First-principles data

## hexagonal MnNiSi
MACE-MPA-0 (machine-learned potential) results
unit cell volume (6 atoms): 69.19 Å³
volume per atom: 11.53 Å³

## TiO2(B) [C2/m]
r2SCAN results
unit cell volume: 286.8 Å³
number of atoms in the cell: 24